Calculations on monoclinic Ac₅O₄(TeO₃)₂I₃ [C2/m, #12] with r²SCAN yield a formation energy of -2.74 eV/atom.